Sr2MgAs2 (Cmc2_1, #36) | r2SCAN+rVV10 | volume of the unit cell: 569.6 Å³ | number of atoms in the cell: 20 | volume per atom: 28.48 Å³
Ti3Ge (Pm-3n, #223) | r2SCAN | volume of the unit cell (8 atoms): 128.2 Å³
Ti4NiCu3 (Pmm2, #25) | SevenNet-0 (machine-learned potential) | volume of the unit cell: 114.0 Å³ | number of atoms in the cell: 8
Mg2ScBiO6 (P4/mmm, #123) | MACE-MPA-0 (machine-learned potential) | volume of the unit cell (Z = 1): 137.5 Å³ | volume per atom: 13.75 Å³
YHo3N4 (Pm-3m, #221) | PBEsol | volume of the unit cell: 111.9 Å³ | number of atoms in the cell: 8
Tl2SeS (Fmmm, #69) | r2SCAN+rVV10 | volume of the unit cell: 867.5 Å³ | number of formula units Z: 8
Ni2Si (P-62m, #189) | MACE-MPA-0 (machine-learned potential) | volume of the unit cell (Z = 3): 99.08 Å³
AuCd2InSe4 (I-42m) | HSE06 | volume of the unit cell: 453.1 Å³ | number of atoms in the cell: 16
TiMoReS6 (Cm) | r2SCAN+D3(BJ) | volume of the unit cell: 322.3 Å³ | number of atoms in the cell: 18
Y2ZrAs3 (I4/mmm) | PBEsol | volume of the unit cell (12 atoms): 266.1 Å³ | volume per atom: 22.18 Å³
NpCo2Si2 (I4/mmm, #139) | PET-OMat-S (machine-learned potential) | volume of the unit cell: 145.2 Å³ | number of formula units Z: 2
Fe2PtNi2 (R-3m, #166) | PBEsol | volume of the unit cell (hexagonal axes): 179.9 Å³ | number of formula units Z: 3